| formula | symmetry | theory | remark | bulk modulus [GPa] |
|---|---|---|---|---|
| NbRu2Ir | P4/mmm | r²SCAN | - | 306 |
| Ba2AgAu3Ge4 | P-4m2 | r²SCAN | - | 73 |
| BaPt5Ga2 | Immm | r²SCAN | - | 139 |
| Ni3O8 | R-3 | SevenNet-l3i5 (machine-learned potential) | not the ground state | 97 |